Within DFT-r2SCAN, tetragonal Tb2Ti2O5S2 (I4/mmm) is found to have an electron mass (in the ab plane) of 0.61 m_e.
tetragonal Ra2SnO4 (I4/mmm) was studied in DFT-r2SCAN, where its electron mass (in the ab plane) equals 0.33 m_e and its electron mass (along c) equals 0.32 m_e.
Within r2SCAN+rVV10, rhombohedral InCl3 (R-3) is found to have an electron mass (in the ab plane) of 0.56 m_e and an electron mass (along c) of 0.59 m_e.
rhombohedral InSbTe3 (R3m) was studied in r2SCAN+rVV10, where its electron mass (in the ab plane) equals 0.22 m_e and its electron mass (along c) equals 0.19 m_e.
Within DFT-r2SCAN, triclinic AlVO4 (P-1) is found to have an electron mass (at 33° from the normal to the bc plane) of 20 m_e.
Within r2SCAN+U, orthorhombic BaYb2NiO5 (Immm) is found to have an electron mass (along b) of 20 m_e, an electron mass (along c) of 24 m_e and an electron mass (along a) of 35 m_e.
Sr3TeS2 (Immm) was studied in r2SCAN+rVV10, where its electron mass (along b) equals 0.33 m_e, its electron mass (along a) equals 0.46 m_e and its electron mass (along c) equals 0.50 m_e.
monoclinic Na3SiO3(OH)·H2O (P21/c) was studied in DFT-r2SCAN, where its electron mass (at 3° from [10−1]) equals 0.47 m_e and its electron mass (across that direction) equals 0.49 m_e.
Within r2SCAN+rVV10, RbSmGeS4 (P21/m) is found to have an electron mass (along b) of 0.46 m_e, an electron mass (at 2° from a) of 0.80 m_e and an electron mass (at 2° from the normal to the ab plane) of 21 m_e.
tetragonal RbNa3SnO4 (I41/a) was studied in DFT-r2SCAN, where its electron mass (in the ab plane) equals 0.43 m_e and its electron mass (along c) equals 0.44 m_e.
Within r2SCAN+rVV10, KTl2In3Br6 (C2/m) is found to have an electron mass (along c) of 0.40 m_e, an electron mass (normal to the bc plane) of 0.50 m_e and an electron mass (along b) of 0.60 m_e.
trigonal BaPaTaS6 (P-31c) was studied in r2SCAN+rVV10, where its electron mass (in the ab plane) equals 5.3 m_e and its electron mass (along c) equals 20 m_e.
Within r2SCAN+rVV10, rhombohedral NaScPo2 (R-3m) is found to have an electron mass (in the ab plane) of 0.56 m_e and an electron mass (along c) of 1.2 m_e.
rhombohedral Cs3Tm3PuS8 (R-3m) was studied in r2SCAN+rVV10, where its electron mass (in the ab plane) equals 6.5 m_e.
K2MnBr4Cl2 (C2/m) was studied in r2SCAN+U+rVV10, where its electron mass (along c) equals 1.1 m_e, its electron mass (normal to the bc plane) equals 3.4 m_e and its electron mass (along b) equals 5.4 m_e.
monoclinic ZrSn2Br8 (C2/m) was studied in r2SCAN+rVV10, where its electron mass (at 23° from [101]) equals 0.44 m_e, its electron mass (along b) equals 3.7 m_e and its electron mass (at 11° from [10−1]) equals 4.1 m_e.
monoclinic CdS6I2 (C2/m) was studied in r2SCAN+rVV10, where its electron mass (along b) equals 0.37 m_e, its electron mass (at 23° from c) equals 0.65 m_e and its electron mass (along [101]) equals 2.2 m_e.
Within r2SCAN+U+rVV10, HfVI6 (P-31m) is found to have an electron mass (in the ab plane) of 13 m_e and an electron mass (along c) of 1.0 m_e.
Within r2SCAN+rVV10, orthorhombic TlAlOS (Pca21) is found to have an electron mass (along a) of 0.36 m_e, an electron mass (along c) of 0.48 m_e and an electron mass (along b) of 37 m_e.
monoclinic TiSeO3F2 (P21/c) was studied in r2SCAN+rVV10, where its electron mass (along a) equals 6.4 m_e and its electron mass (along b) equals 9.2 m_e.
Within r2SCAN+rVV10, monoclinic RbBSe3 (P21/c) is found to have an electron mass (at 15° from c) of 1.3 m_e, an electron mass (along b) of 2.0 m_e and an electron mass (at 15° from the normal to the bc plane) of 2.3 m_e.
Within r2SCAN+U, triclinic FeTe6O13 (P-1) is found to have an electron mass (at 11° from [01−1]) of 3.9 m_e, an electron mass (at 19° from [1−10]) of 3.9 m_e and an electron mass (at 2° from [111]) of 6.2 m_e.
orthorhombic K3NaTe2 (Ibam) was studied in r2SCAN+rVV10, where its electron mass (along b) equals 0.26 m_e, its electron mass (along a) equals 0.27 m_e and its electron mass (along c) equals 0.28 m_e.
Within DFT-r2SCAN, K2Ca2PoO6 (C2/m) is found to have an electron mass (along b) of 0.75 m_e, an electron mass (at 2° from the normal to the bc plane) of 0.83 m_e and an electron mass (at 2° from c) of 1.2 m_e.
Within r2SCAN+rVV10, monoclinic K3Tl2Br5 (C2/m) is found to have an electron mass (along b) of 0.51 m_e, an electron mass (at 10° from a) of 0.72 m_e and an electron mass (at 10° from the normal to the ab plane) of 4.8 m_e.
rhombohedral C3H12BN (R3m) was studied in r2SCAN+rVV10, where its electron mass (in the ab plane) equals 1.3 m_e and its electron mass (along c) equals 1.6 m_e.
orthorhombic LiNiPaO4 (Imma) was studied in r2SCAN+U, where its electron mass (along b) equals 3.9 m_e.
monoclinic Li3SmHo2S6 (C2/m) was studied in DFT-r2SCAN, where its electron mass (along b) equals 0.44 m_e, its electron mass (along a) equals 0.44 m_e and its electron mass (normal to the ab plane) equals 0.55 m_e.
Within r2SCAN+U, orthorhombic BaMnF4 (Cmc21) is found to have an electron mass (along b) of 0.55 m_e, an electron mass (along c) of 0.56 m_e and an electron mass (along a) of 0.61 m_e.
Within r2SCAN+rVV10, triclinic CH5SeSBr3 (P1) is found to have an electron mass (along a) of 0.071 m_e, an electron mass (along b) of 9.0 m_e and an electron mass (normal to the ab plane) of 15 m_e.
Within r2SCAN+rVV10, tetragonal AuIn5Se8 (P-42m) is found to have an electron mass (in the ab plane) of 0.11 m_e and an electron mass (along c) of 0.12 m_e.
Within DFT-r2SCAN, orthorhombic Pb5ZrTi4O15 (Cmm2) is found to have an electron mass (along a) of 0.69 m_e and an electron mass (along b) of 0.92 m_e.